Simulation summary

formula	space group	system	method	remark	result
monoclinic HfO2	P21/c	O vacancy, site 4e at 0.43 0.17 0.66	HSE06	further charges may be stable	ε(2+/+) − Ev 3.70 eV; Ec − ε(2+/+) 2.02 eV; ε(+/0) − Ev 4.14 eV; donor ionization energy (+/0) 1.58 eV; acceptor ionization energy (0/-) 5.43 eV; Ec − ε(0/-) 0.29 eV
tetragonal Ti₃Pt₄Bi₄	I-42m	-	r2SCAN	-	orientationally averaged effective hole mass (harmonic average) 0.582 m0
Sr3TiRuO7	I4mm	neutral O vacancy (next to 2 Ru), 48-atom cell	r2SCAN	doubtful: the cells may differ in a second way, such as a distortion that only some of them made, so their differences needn't come from the stated change	density of states within about 0.4 eV of the Fermi energy 0.140 states/eV per atom; spin polarisation near the Fermi level -73.07 %
amorphous Nb₂O₅-doped HfO₂ (20.5 mol% Nb₂O₅)	-	-	r²SCAN+rVV10	a learned potential made the glass; this method failed its lab check; its conductivities tend to be low	thermal conductivity (Allen-Feldman, 600 K) 0.949 W/(m K)
triclinic Sm₃AuO₆	P-1	-	r2SCAN	-	average net Bader charge per Sm atom 2.19 e; average net Bader charge per Au atom 1.10 e; average net Bader charge per O atom -1.28 e
Zr2Fe2In	Cmmm	-	r2SCAN	the magnetic order is undecided	net spin moment 0.00 μB per atom
tetragonal Zr₃Ni₄Bi₂Sb₂	I-42m	-	r²SCAN + spin-orbit coupling	The undoped crystal's own electrons and holes change the coefficient by 10 μV/K or more up to 10¹⁸ per cm³ at 600 K and up to 10¹⁹ at 900 K, and the second set's often at heavier doping and lower temperature too. Those values, of which some even have their sign reversed, hang on the gap, and on giving electrons and holes the same relaxation time. HSE06 gives these bands a gap of 0.59 eV	thermopower S (undoped, T = 300 K) 116 uV/K; thermopower S (undoped, T = 600 K) -6 uV/K; thermopower S (undoped, T = 900 K) -83 uV/K
triclinic Ni₄O(PO₄)₂	P-1	-	r²SCAN+U	-	distance to the convex hull 41 meV atom⁻¹; volumetric mass density 4.47 g/cm3
single-layer GeS contacted by TiN(110)	-	-	r²SCAN+rVV10 with HSE06 band edges	the sheet didn't stay whole; this method failed a lab check: a barrier's change between two contacts, against spectra	Schottky barrier Φn 1.41 eV; Schottky barrier Φp 0.990 eV
tetragonal K₂PtBr₄	P4/mmm	-	r²SCAN+rVV10	-	specific heat at constant volume at 298 K 0.286 J/(g K)
monoclinic La₃Fe₂Sn₄	C2/m	-	r2SCAN	-	rigidity modulus 31.2 GPa; E 80.6 GPa; Poisson's ratio ν 0.29; volumetric mass density 6.98 g/cm3; inverse volume compressibility 62.4 GPa; A^U 1.6
(10-10)-oriented hexagonal PrPd₃Zn₂ surface	P6/mmm	-	r2SCAN	-	specific surface energy 1.33 J m-2
tetragonal Y₃Au₂Ga	P4/mmm	+0.75% uniaxial strain along [100]	HSE12s+SOC	-	calculated electronic band gap 0.00 eV
triclinic SbAt₃Cl₈	P-1	-	r²SCAN+rVV10	-	average net Bader charge per Sb atom 2.32 e; average net Bader charge per At atom 0.53 e; average net Bader charge per Cl atom -0.49 e
monoclinic LiNiUS₃	P2₁/m	-	r2SCAN	-	electric field gradient (EFG) Vzz at lithium nuclei -0.03 ×10²¹ V/m²; electric field gradient (EFG) Vzz at nickel nuclei 7.13 ×10²¹ V/m²; η of the EFG at Ni 0.65; magnitude of CQ(Ni) 27.9 MHz; highest NQR transition frequency for Ni 14.9 MHz
orthorhombic Sc₄BCl₆	Pbam	-	r2SCAN	-	real dielectric function ε1(633 nm) 5.2; imaginary part of the dielectric constant at a wavelength of 633 nm 7.1
tetragonal Sr₂Au₄Ge₃Si	P-4m2	-	r2SCAN	-	Sr 4d PDOS at EF (states/eV/Sr atom) 0.31; Au 5d PDOS at EF (states/eV/Au atom) 0.12; Ge 4s PDOS at EF (states/eV/Ge atom) 0.065; Ge 4p PDOS at EF (states/eV/Ge atom) 0.47; Si 3p PDOS at EF (states/eV/Si atom) 0.43
cementite (Fe₃C)	-	-	r2SCAN	-	real dielectric function ε1(633 nm) -3.2; imaginary part of the dielectric constant at a wavelength of 633 nm 25
monoclinic ScVMo₄	C2/m	-	r2SCAN	-	volumetric mass density 8.310 g/cm3; mean nearest-neighbor separation 2.687 Å; a-axis lattice constant 10.09 Å; lattice constant b 3.150 Å; cell parameter along the c axis 6.351 Å; β (conventional cell) 108.3 degrees
SrIn2SnO6	R-3	at 300 K	r2SCAN	-	lattice contribution to the thermal conductivity 8.5 W/(m K); lattice contribution to thermal conductivity in the isotopically pure limit 8.6 W/(m K); lattice thermal conductivity of a polycrystal with 100 nm grains 5.1 W/(m K); phonon thermal diffusivity 4.0 mm²/s; isochoric volumetric heat capacity 2.12 MJ/(m³ K); anharmonic linewidth/frequency (heat-capacity-weighted, %) 1.5
BaMg2Ti2O7	Imm2	-	r2SCAN	-	volumetric mass density 4.75 g/cm3
Gd2Hf2O7	C2/m	-	r2SCAN	-	me* (2° from c*) 0.55 m0; electron effective mass along b 0.56 m0; conduction-band effective mass at 2° from the a axis 0.60 m0
orthorhombic Sr₃H₅F	Cmcm	-	HSE06	-	calculated electronic band gap 2.46 eV
Zr4In2BO	P-3m1	-	PBEsol	-	C33 205.0 GPa; C44 72.39 GPa; ν (Hill average) 0.261; aggregate compressional wave velocity VP 5.372 km s⁻¹; polycrystalline shear wave velocity 3.057 km s⁻¹; Debye temperature ΘD from the average sound velocity 384.9 K
tetragonal SrCu₂(BO₃)₂	I-42m	-	r²SCAN+U	-	Bader volume averaged over Sr sites 16.8 Å^3; Bader volume averaged over Cu sites 12.3 Å^3; Bader volume averaged over B sites 1.6 Å^3; Bader volume averaged over O sites 15.1 Å^3
Ti2Se3	R-3m	-1% uniaxial strain along [11-20]	r²SCAN+rVV10	-	cell parameter along the c axis 27.16 Å; volumetric mass density 5.411 g/cm3; mean nearest-neighbor separation 2.554 Å; minimum first-shell distance around Ti 2.544 Å; largest Ti–ligand distance in the first coordination shell 2.600 Å; ⟨ε⊥⟩ 0.259 %
MgHg2S3	Cmc21	-	r²SCAN+rVV10	-	vibrational free energy at 50 K 32 meV atom⁻¹; vibrational free energy at 100 K 25 meV atom⁻¹; vibrational free energy at 200 K 1 meV atom⁻¹; vibrational free energy at 298 K -34 meV atom⁻¹; vibrational free energy at 600 K -181 meV atom⁻¹; vibrational free energy at 1000 K -436 meV atom⁻¹
MnVO₃-II	-	-	r2SCAN	-	heat of formation -2.35 eV/atom
tetragonal Li₆S₂Se	I4/mmm	-	r2SCAN	-	calculated electronic band gap 3.63 eV
rhombohedral Ba₈SrAu₆	R-3	-	r²SCAN+rVV10	-	single-layer thickness (outermost atoms, center to center) 7.26 Å; monolayer strain on release from the crystal 0.0 %; repeat distance per layer in the bulk 11.24 Å; distance of closest approach between atoms of different layers 4.78 Å
monoclinic KN₃O₄	P2₁/c	-	r2SCAN	-	VB1–VB2 splitting 0.00 eV
rhombohedral B₂Al₃P₂As₃	R3m	-	r2SCAN	-	minimum optical phonon frequency ω_min at the Γ point (imaginary modes negative) 61.83 1/cm; directionally averaged lattice thermal conductivity κL at 300 K 22.73 W/(m K); lattice thermal conductivity perpendicular to the c axis at 300 K 27.00 W/(m K); direction-averaged lattice contribution to the thermal conductivity at 300 K with every element isotopically pure 22.85 W/(m K)